Formula  Space group  Theory  Result  experiment
Ba2BiInSe5  Cmc2_1  r²SCAN+rVV10  modulus of rigidity (G) 20.9 GPa; Young's modulus E 53.6 GPa; Poisson's ratio 0.28; density 6.04 g cm⁻³; K 40.1 GPa; Ranganathan–Ostoja-Starzewski anisotropy index 0.64  density 6.049 g/cm³ (single crystal, 293 K, X-ray density, single-crystal X-ray diffraction)
germanium diselenide (GeSe2)  Fdd2  r2SCAN meta-GGA  modulus of rigidity (G) 10 GPa; Young's modulus E 23 GPa  GeSe2 (amorphous): shear modulus 11 GPa, Young's modulus 27.5 GPa
SiO2  I-43m  r2SCAN meta-GGA  modulus of rigidity (G) 24 GPa; Young's modulus E 51 GPa  SiO2 (amorphous, fused quartz): Young's modulus 73 GPa; SiO2 (amorphous, fused silica): shear modulus 32 GPa
ScFe4P2  P4_2/mnm  r2SCAN meta-GGA  modulus of rigidity (G) 58 GPa; Young's modulus E 151 GPa  -